Compound	Symmetry	Functional	Remark	Total magnetic moment per formula unit [μB]
NaCl-type TmSb	-	TM	other calculations of this phase find no net moment	1.63
VSn2	P6_422	DFT (PBE)	another spin order may be lower	0.63
Na2CoO2	R-3m	DFT (r2SCAN)	another spin order may be lower	3.43
GdFe3(BO3)4	R32	r2SCAN0	in its own antiferromagnetic order	0.00
MnZn	Pm-3m	LDA (VWN)	other calculations of this phase find no net moment	2.73
Ce3Ta2N6	I4/mmm	DFT (r2SCAN)	the magnetic order is undecided	3.11
lawrencite (FeCl2)	-	r2SCAN+rVV10	in its own antiferromagnetic order	0.00
hexagonal NiSe	-	r2SCAN+rVV10	-	0.00
LaCu5	Cmcm	DFT (PBE)	-	0.00
LiMg2MnTe4	I-42m	DFT (PBE)	-	4.0
CaCu2Al	P6_3/mmc	DFT (r2SCAN)	-	0.00
VMn2Al	Fm-3m	r2SCAN+rVV10	doubtful	4.14